Simulation summary

Q: What does r2SCAN+rVV10 give for an iridium(110) contact to molybdenum ditelluride monolayer?
A: The unrelaxed interfacial cleavage energy is 1.76 J m⁻², the vertical separation d_z at the interface is 2.37 Å and the contact work function is 4.97 eV.